Computed values

With r2SCAN, we obtain for BeLiNaF₄ (No. 62) a sodium electric field gradient (V_zz) of 0.78 ×10²¹ V/m², an EFG asymmetry parameter η at the Na site of 0.03, a magnitude of C_Q(Na) of 1.96 MHz, a highest-frequency Na NQR line of 0.980 MHz, a lithium electric field gradient (V_zz) of 0.042 ×10²¹ V/m² and an EFG asymmetry parameter η at the Li site of 0.23. With r²SCAN+rVV10, we obtain for Bi₃HfLa (No. 57) a lanthanum electric field gradient (V_zz) of -5.00 ×10²¹ V/m², an EFG asymmetry parameter η at the La site of 0.41, a magnitude of C_Q(La) of 24.9 MHz, a highest-frequency La NQR line of 5.24 MHz, a hafnium electric field gradient (V_zz) of -18.8 ×10²¹ V/m² and an EFG asymmetry parameter η at the Hf site of 0.22. Calculations on Pt₂PdRuLa₆ (No. 146) with r2SCAN yield a ruthenium electric field gradient (V_zz) of -4.16 ×10²¹ V/m², an EFG asymmetry parameter η at the Ru site of 0.00, a magnitude of C_Q(Ru) of 46.2 MHz, a highest-frequency Ru NQR line of 13.9 MHz, a palladium electric field gradient (V_zz) of -6.31 ×10²¹ V/m² and an EFG asymmetry parameter η at the Pd site of 0.00. With r²SCAN+rVV10, we obtain for C16H20AuN4NaO4S6 (P-1) a sodium electric field gradient (V_zz) of 0.50 ×10²¹ V/m², an EFG asymmetry parameter η at the Na site of 0.79, a magnitude of C_Q(Na) of 1.25 MHz and a highest-frequency Na NQR line of 0.685 MHz.